Simulation summary

Calculations on the (110) surface of monoclinic CuSe₂O₅ in C2/c, no. 15 (terminated by O over Se and 2 O, from the bulk band edges) with r2SCAN+rVV10 yield a surface electron affinity of 4.23 eV.

Calculations on n-type conduction in monoclinic MoBa₃O₆ in C2/m, no. 12 with r2SCAN+SOC yield a Seebeck coefficient at 900 K (doping 1e+18 per cm³) of -712 μV/K, a Seebeck coefficient at 900 K (doping 1e+19 per cm³) of -514 μV/K, a Seebeck coefficient at 900 K (doping 1e+20 per cm³) of -320 μV/K and a Seebeck coefficient at 900 K (doping 1e+21 per cm³) of -144 μV/K.

With r2SCAN+SOC, we obtain for rhombohedral RbBr₂Cl in R3m, no. 160 a valence spin splitting of 0.00 meV and a conduction spin splitting of 0.00 meV.

With r2SCAN+rVV10, we obtain for P213 CoSi(100) on Immm LiC(112) (remark: this method failed a lab check: work of separation) a work of separation of 1.50 J/m².

With DFT (r2SCAN), we obtain for Pd2PtCu in Cmmm a states at the Fermi level of 0.97 per eV per atom.

With DFT (r2SCAN), we obtain for orthorhombic Al₆CuRu₅ in Immm, no. 71 a reflectance (450 nm) of 43 %, a reflectance (550 nm) of 44 %, a reflectance (633 nm) of 45 % and a reflectance (650 nm) of 45 %.

Calculations on Ge(SO4)2 in C2/c with r2SCAN+rVV10 yield an electron density of states mass of 1.1 m_e, an effective density of conduction states at 300 K of 2.8e+19 per cm³, a distance to the next conduction band of 1.37 eV, a hole mass of 13 m_e, a hole density of states mass of 21 m_e and an effective density of valence states at 300 K of 2.4e+21 per cm³.

Calculations on rhombohedral In₃Rh₄Y in R3̄m, no. 166 with DFT (r2SCAN) yield a calculated band gap of 0.00 eV.

Calculations on trigonal W₄Ta₅ in P3̄m1, no. 164 (lattice fixed to that of Cr₅W₄) with DFT-PBEsol yield a mean distance to the nearest neighbour of 2.557 Å and a mean distance from the Ta site to its 8 nearest neighbours of 2.586 Å.

With r2SCAN+U, we obtain for trigonal MoCaNaF₆ in P3̄1c, no. 163 an energy of formation of -3.30 eV/atom.

Calculations on non-crystalline (SiO₂)₀.₇₂₆(Al₂O₃)₀.₂₇₄ with a learned potential yield a density of 2.408 g/cm³, a number density of 71.911 atoms/nm³ and a mean coordination of the cations of 4.094.

With hybrid DFT (HSE06), we obtain for orthorhombic AgK₃Te₄ in Immm, no. 71 a calculated band gap of 0.00 eV.

Calculations on rhombohedral Zn₅Hg₂S₅Se₂ in R3m, no. 160 (+1.6% biaxial strain parallel to (0001)) with DFT (r2SCAN) yield a hole mass (harmonic mean over directions) of 0.380 m_e, an energy relative to the unstrained cell of 4.175 meV/atom and a mean in-plane stress, positive in tension of 1.890 GPa.

Calculations on Mg3In2Se6 in R3 with r2SCAN with independent particles and HSE06's gap yield a spread of the onset of absorption between polarisations of 0.35 eV, an electronic permittivity by independent particles of 5.34, a limiting solar efficiency of a film 500 nm thick of 16.2 % and an absorption coefficient at 589 nm of 0.51 per μm.

With DFT (r2SCAN), we obtain for orthorhombic ordered K₀.₅Na₀.₅YF₄ in Pmmm, no. 47 a hole mass (along c) of 2.2 m_e and a hole mass (along a) of 2.2 m_e.

With r2SCAN+U, we obtain for triclinic Co₂Mn₃CrP₆O₂₄ in P1, no. 1 an elastic constant (C44) of 66.9 GPa, an elastic constant (C55) of 50.8 GPa, an elastic constant (C66) of 47.2 GPa, an elastic constant (C14) of -3.2 GPa, an elastic constant (C15) of 16.0 GPa and an elastic constant (C16) of -8.2 GPa.

With HSE06+D3, we obtain for monoclinic C₆H₁₈SSi₂ in C2/c, no. 15 (at p = 2 GPa) a calculated smallest direct gap of 6.445 eV.

With DFT (r2SCAN), we obtain for orthorhombic NiIrSr in Imma, no. 74 a lowest optical phonon at the zone centre (negative if imaginary) of 70.41 cm⁻¹.

With DFT (r2SCAN), we obtain for monoclinic CoSc₂GeSi in C2/m, no. 12 a mean Bader basin volume (Sc) of 11.4 Å³, a mean Bader basin volume (Co) of 15.7 Å³, a mean Bader basin volume (Ge) of 26.1 Å³ and a mean Bader basin volume (Si) of 17.5 Å³.

Calculations on hexagonal ZrPo in P6₃/mmc, no. 194 with HSE03 yield a density of states within about 0.2 eV of the Fermi level of 0.287 states/eV per atom.

With DFT (r2SCAN), we obtain for orthorhombic Pt₂Ti₃Si₃ in Cmcm, no. 63 a states at the Fermi level per eV per atom of its element (Ti 3d) of 1.10, a states at the Fermi level per eV per atom of its element (Pt 5d) of 0.22 and a states at the Fermi level per eV per atom of its element (Si 3p) of 0.13.

With r2SCAN with HSE06 band edges, we obtain for the point defect F_S in tetragonal GaCuSr₂O₃S in P4/nmm, no. 129 (remark: further charges may be stable) a transition level above valence band (+1/-1) of 1.14 eV and a transition level below conduction band (+1/-1) of 0.92 eV.

With hybrid DFT (HSE06), we obtain for triclinic CrVP₂O₈F₂ in P1̄, no. 2 a calculated band gap of 1.67 eV.

With r2SCAN+SOC, we obtain for positive charge carriers (holes) in trigonal Be₂CaAs₂ in P3̄m1, no. 164 (remark: The undoped crystal's own electrons and holes change the coefficient by 10 μV/K or more up to 10¹⁸ per cm³ at 900 K, and the second set's often at heavier doping and lower temperature too. Those values hang on the gap, and on giving electrons and holes the same relaxation time. r2SCAN usually makes a gap too narrow. HSE06 gives these bands a gap of 1.14 eV) a Seebeck coefficient at 600 K (doping 1e+18 per cm³) of 460 μV/K, a Seebeck coefficient at 600 K (doping 1e+19 per cm³) of 273 μV/K and a Seebeck coefficient at 600 K (doping 1e+20 per cm³) of 132 μV/K.

Calculations on tetragonal AuRhV₃ in I4mm, no. 107 with r2SCAN+SOC yield a magnetic anisotropy constant of 0.10 MJ/m³ and a magnetic anisotropy energy of 0.044 meV per magnetic atom.

With r2SCAN+rVV10, we obtain for triclinic C₁₀H₂₂Cl₂N₂O₄ in P1̄, no. 2 a mean Bader basin volume (C) of 7.6 Å³, a mean Bader basin volume (H) of 5.7 Å³, a mean Bader basin volume (O) of 16.7 Å³, a mean Bader basin volume (N) of 13.2 Å³ and a mean Bader basin volume (Cl) of 32.4 Å³.

With r2SCAN+rVV10, we obtain for La4GeSbN in Cmcm a volume of 28.3 Å³/atom.

With r2SCAN+SOC, we obtain for triclinic C₁₁H₁₄ClNO₃S in P1̄, no. 2 a valence spin splitting of 0.00 meV, a valence spin splitting coefficient α of 0.00 eV Å, a conduction spin splitting of 0.00 meV and a conduction spin splitting coefficient α of 0.00 eV Å.

Calculations on monoclinic Pb₂Cs₂SeS₂ in C2/m, no. 12 with r2SCAN+rVV10 yield a field gradient Vzz (Cs) of -7.09 ×10²¹ V/m², a field gradient's asymmetry (Cs) of 0.52, a quadrupole coupling size (Cs) of 0.588 MHz, a highest NQR line (Cs) of 0.123 MHz, a field gradient Vzz (Pb) of -7.92 ×10²¹ V/m² and a field gradient's asymmetry (Pb) of 0.69.

With DFT-PBEsol, we obtain for cubic SnNiCoMn in F4̄3m, no. 216 (lattice fixed to that of MnCoNiAl) a lowest optical phonon at the zone centre (negative if imaginary) of 223.4 cm⁻¹.

With DFT (r2SCAN), we obtain for tetragonal Al₄ZnNi₂Zr in I4/mmm, no. 139 a shear modulus of 87.4 GPa, a Young's modulus of 214 GPa, a Poisson ratio of 0.22, a density of 5.51 g/cm³, a hydrostatic bulk modulus of 130 GPa and a universal anisotropy index of 0.05.

Calculations on monoclinic AuZn₂Na₃O₆ in C2/m, no. 12 with DFT (r2SCAN) yield an electrons per atom (filled shells, Zn 3d) of 9.9, a band centre from the valence band top (filled shells, Zn 3d) of -4.18 eV, an electrons per atom (filled shells, Au 5d) of 8.2, a band centre from the valence band top (filled shells, Au 5d) of -5.53 eV, an electrons per atom (filled shells, O 2p) of 5.1 and a band centre from the valence band top (filled shells, O 2p) of -2.40 eV.